Simulation summary

DFT (r2SCAN) gives Sr4In2N [I41/amd] a R(450 nm) of 50 %, a R(550 nm) of 47 %, a R(633 nm) of 49 % and a R(650 nm) of 49 %. DFT (r2SCAN) predicts that LiSmSn2 [Cmcm] has a R(450 nm) of 49 %, a R(550 nm) of 51 %, a R(633 nm) of 54 % and a R(650 nm) of 54 %. DFT (r2SCAN) gives Sc8N5 [R-3m] a R(450 nm) of 25 %, a R(550 nm) of 31 %, a R(633 nm) of 38 % and a R(650 nm) of 41 %. DFT (r2SCAN) gives rhombohedral Ti6CBi [R-3m, #166] a R(450 nm) of 52 %, a R(550 nm) of 59 %, a R(633 nm) of 58 % and a R(650 nm) of 58 %.